Simulation summary

Within r2SCAN meta-GGA, monoclinic CaSr3Cl4Br4 (Cm) is found to have a mean nearest-neighbour (NN) distance of strontium for a coordination number of 7 of 3.051 Å and a mean nearest-neighbour (NN) distance of calcium for a coordination number of 7 of 2.953 Å.